| Compound | Space group | Functional | MLIP-relaxed volume (no DFT relaxation) [Å³/atom] | MLFF formation energy E_form of the MLFF-optimised structure without DFT re-optimisation [eV atom⁻¹] | ML-potential decomposition energy (negative if stable, structure relaxed by the potential and not by DFT) [meV/atom] |
|---|---|---|---|---|---|
| In2Ti2O7 | Fd-3m | a learned potential, on a structure that the potential relaxed and DFT didn't | 10.99 | -2.543 | 110 |